Simulation summary

SevenNet-0 (machine-learned potential) gives ZnMoZrHf (No. 99) a unit cell volume (4 atoms) of 75.96 Å³.

LDA gives W6GeSi2 (No. 189) a conventional cell volume of 130.0 Å³ and a number of formula units Z of 1.

PBEsol gives PdMgF6 (R-3) a cell volume V (hexagonal axes, 24 atoms) of 289.8 Å³ and a volume per atom of 12.08 Å³.

r2SCAN predicts that ordered Ge0.5Si0.5O2 (No. 5) has a conventional cell volume (24 atoms) of 371.6 Å³ and a volume per atom of 15.48 Å³.

r2SCAN+U gives thallium cobalt trichloride (No. 62) a unit cell volume of 470.0 Å³ and a number of formula units Z of 4.

MACE-MPA-0 (machine-learned potential) predicts that BiAgLi2Br6 (No. 146) has a volume of the conventional unit cell (hexagonal axes) of 872.4 Å³ and a number of formula units Z of 3.

r2SCAN predicts that ZnLiCsS2 (No. 119) has a unit cell volume of 231.4 Å³ and a number of atoms in the cell of 10.

PBEsol predicts that Al2Ga3InP6 (No. 156) has a volume of the unit cell (12 atoms) of 252.5 Å³.

LDA gives Cd3S2Se (Immm) a cell volume of 243.5 Å³ and a number of atoms in the cell of 12.

PBEsol gives Cu2CaGeSe4 (No. 121) a volume of the unit cell (Z = 2) of 375.2 Å³ and a volume per atom of 23.45 Å³.

PBEsol predicts that AgTi2B2 (No. 65) has a unit cell volume (10 atoms) of 116.1 Å³.

r2SCAN predicts that BaInBO3F2 (No. 176) has a conventional cell volume (Z = 2) of 213.1 Å³ and a volume per atom of 13.32 Å³.

HSE06 gives orthorhombic perovskite VCaO3 a cell volume of 214.2 Å³ and a number of formula units Z of 4.

r2SCAN+rVV10 predicts that Sm2O2Te (I4/mmm) has a unit-cell volume (Z = 2) of 202.5 Å³.

r2SCAN predicts that TcSi23O47F (P1) has a unit cell volume (72 atoms) of 916.6 Å³.

LDA predicts that rock-salt vanadium(III) nitride has a unit-cell volume of 66.05 Å³ and a number of formula units Z of 4.

PBEsol predicts that SnSi7 (No. 146) has a volume of the unit cell (hexagonal axes) of 462.8 Å³ and a number of formula units Z of 3.

MACE-MPA-0+D3(BJ) (machine-learned potential) predicts that wurtzite InN (P63mc) has a cell volume V (Z = 2) of 63.24 Å³ and a volume per atom of 15.81 Å³.

SevenNet-0 (machine-learned potential) gives RuHfSr2O6 (No. 87) a volume of the conventional unit cell of 264.6 Å³ and a number of atoms in the cell of 20.

HSE06 gives Ni5Ta (No. 65) a unit-cell volume of 137.7 Å³ and a number of formula units Z of 2.

PBE predicts that NbTiSi2 (No. 47) has a unit cell volume (Z = 1) of 61.47 Å³ and a volume per atom of 15.37 Å³.

SevenNet-0 (machine-learned potential) gives RuVMo4 (No. 123) a unit-cell volume of 91.17 Å³ and a number of formula units Z of 1.

PET-OMAD-S (machine-learned potential) predicts that Zn5ZrSc4 (No. 123) has a volume of the unit cell of 179.1 Å³, a number of atoms in the cell of 10 and a volume per atom of 17.91 Å³.

r2SCAN gives ZnAl2O4 spinel (Fd-3m) a unit cell volume of 527.0 Å³ and a number of atoms in the cell of 56.

vdW-DF2 gives Tc2CaO8 (No. 164) a cell volume V (11 atoms) of 191.4 Å³ and a volume per atom of 17.40 Å³.

r2SCAN gives Ti7InN8 (No. 225) a cell volume V (64 atoms) of 633.6 Å³ and a volume per atom of 9.900 Å³.

r2SCAN gives Al3Ni2 (No. 139) a volume of the conventional unit cell of 124.6 Å³ and a number of atoms in the cell of 10.

PBE+D3 predicts that wurtzite CdTe (P63mc) has a volume of the unit cell of 140.3 Å³ and a number of atoms in the cell of 4.

r2SCAN gives calcite-type iron(III) borate (No. 167) (remark: not the ground state) a cell volume V (hexagonal axes, Z = 6) of 270.6 Å³ and a volume per atom of 9.020 Å³.

rVV10 predicts that 1T-VS2 (P-3m1) has a unit cell volume of 52.96 Å³ and a number of formula units Z of 1.

r2SCAN predicts that Pd3Mn (No. 166) has a cell volume V (hexagonal axes, Z = 3) of 178.1 Å³.

PBEsol predicts that RhCoSr2 (No. 160) has a unit cell volume (hexagonal axes) of 352.7 Å³ and a number of formula units Z of 3.